Computed values

formula & space group & theory & remark & result \\
\hline
cubic PrAlO₃ & - & DFT (r2SCAN) & 4f levels left out & formation energy relative to the convex hull 12 meV/atom; density 6.72 g/cm3 \\
Ca₃AlSn₂ & Pnma, no. 62 & DFT (r2SCAN) & - & formation energy relative to the convex hull 49 meV/atom; cohesive energy 3.33 eV per atom; density 3.58 g/cm3; formation enthalpy with spin-orbit coupling -0.609 eV per atom \\